Simulation summary

Compound & Space group & Case & Theory & Remark & Result \\
\hline
ordered Mg0.8Zn0.2Pt3 & No. 123 & - & DFT (r2SCAN) & - & calculated E_gap 0.00 eV \\
ordered Sn0.5Ge0.5S0.25Se0.75 & No. 65 & - & DFT (PBEsol) & - & mean atomic volume 23.4 Å3/atom \\
NiAsF & No. 4 & - & r2SCAN and PBEsol+U & - & εs 34.7 \\
Ni7Mn(113) slab & No. 123 & - & DFT (r2SCAN) & - & specific surface energy 2.34 J m-2 \\
InNaSTe & No. 9 & - & DFT (PBEsol) & - & formation energy -0.70 eV per atom \\
WSi2N4/HfSe3 heterobilayer & - & - & r2SCAN+rVV10 with HSE06 band edges & this method failed a lab check: barrier for holes & valence band offset (HfSe3 relative to WSi2N4) 0.0171 eV \\
SnAg2Y2(100) slab & No. 127 & 15.2 Å film & DFT (PBEsol) & - & WF 3.26 eV \\
ScPdLa2O6 & No. 12 & - & DFT (r2SCAN) & - & total magnetic moment per atom 0.00 μB/atom \\